Computed values

TaCrGaC (P63mc)
functional: DFT-r2SCAN
reflectivity at 450 nm: 47 %
reflectivity at 550 nm: 52 %
reflectivity at 633 nm: 49 %
reflectivity at 650 nm: 50 %